Calculations on Sc5Co4Cu in P4/mmm with SevenNet-0 (machine-learned potential) yield a cell volume (Z = 1) of 155.8 Å³ and a volume per atom of 15.58 Å³.
Calculations on trigonal Cd5MgAs2Cl6 in P-3m1 with r2SCAN+rVV10 yield a conventional cell volume (14 atoms) of 361.6 Å³ and a volume per atom of 25.83 Å³.